AgFe2Br6Cl2 in P-1 by r²SCAN+U+rVV10 -> calculated energy band gap of an isolated layer 0.48 eV, calculated lowest single-layer direct bandgap 0.52 eV
BaSrAu in I4mm by r²SCAN+rVV10 -> calculated energy band gap of an isolated layer 0.00 eV